Al8CrMo in C2/m
functional: DFT-PBEsol
unit cell volume (20 atoms): 295.2 Å³
volume per atom: 14.76 Å³

Cl2FNa in P4/mmm
functional: DFT (LDA)
unit cell volume: 74.01 Å³
number of atoms in the cell: 4
volume per atom: 18.50 Å³

Br2NZr2 in P-3m1
functional: r2SCAN+rVV10
unit cell volume: 97.95 Å³
number of atoms in the cell: 5

Hf2Mg3Ni3Zr in Amm2
functional: DFT-PBEsol
unit cell volume: 299.4 Å³
number of formula units Z: 2

palladium monogermanide (PdGe) in P4/nmm
functional: optB88-vdW
unit cell volume: 66.85 Å³
number of atoms in the cell: 4

Rb2S5Tl8 in C2/m
functional: r2SCAN+rVV10
unit cell volume: 948.6 Å³
number of formula units Z: 2
volume per atom: 31.62 Å³

HfTi2Sn3B2O9N2 in P3
functional: DFT-r2SCAN
unit cell volume: 608.4 Å³
number of atoms in the cell: 38
volume per atom: 16.01 Å³

FeSi-type osmium monosilicide in P2_13
functional: MS2
unit cell volume: 106.1 Å³
number of formula units Z: 4

P2Rb4Zn in R-3m
functional: r2SCAN+rVV10
unit cell volume (hexagonal axes): 787.1 Å³
number of atoms in the cell: 21

S2Se2SnZr in P2/m
functional: PBE+D3(BJ)
unit cell volume (Z = 1): 143.4 Å³

silver phosphate (Ag3PO4) in P-43n
functional: vdW-DF-cx
unit cell volume (16 atoms): 215.5 Å³

Au4BiCa4Sb3 in P-43m
functional: SevenNet-0 (machine-learned potential)
unit cell volume: 325.4 Å³
number of formula units Z: 1

Ca4O5Sr in C2/m
functional: DFT-r2SCAN
unit cell volume: 289.2 Å³
number of formula units Z: 2

InSe4Y8 in I4/m
functional: PET-OMat-S (machine-learned potential)
unit cell volume: 716.5 Å³
number of atoms in the cell: 26
volume per atom: 27.56 Å³

In2GaP2Sb in Cm
functional: DFT-PBEsol
remark: doubtful: it relaxed to a cell whose proportions differ from the given one's by over 8%
unit cell volume: 314.7 Å³
number of formula units Z: 2

tetragonal Heusler FeRh2Sn
functional: optB86b-vdW
unit cell volume (8 atoms): 119.2 Å³

Cu2GaMn in P4/mmm
functional: DFT-HSE06
remark: not the ground state; doubtful: it relaxed to a cell whose proportions differ from the given one's by over 8%
unit cell volume (4 atoms): 55.66 Å³

Sr3SiSe in P3m1
functional: DFT-PBE
unit cell volume (5 atoms): 177.2 Å³

ThZrN2 in R-3m
functional: DFT-r2SCAN
unit cell volume (hexagonal axes): 172.1 Å³
number of atoms in the cell: 12
volume per atom: 14.34 Å³

S2I in C2/m
functional: PBEsol+D3
unit cell volume (Z = 4): 305.8 Å³

OSe4Sn5 in I4/mmm
functional: MACE-MPA-0 (machine-learned potential)
unit cell volume (20 atoms): 517.2 Å³

Al4HfIr5 in P4/mmm
functional: DFT-r2SCAN
unit cell volume: 141.5 Å³
number of formula units Z: 1

ordered InTe0.5Se0.25S0.25 in R3m
functional: rVV10
unit cell volume (hexagonal axes): 787.4 Å³
number of atoms in the cell: 24

Al5AsP4 in R3m
functional: DFT-PBEsol
unit cell volume (hexagonal axes): 627.5 Å³
number of formula units Z: 3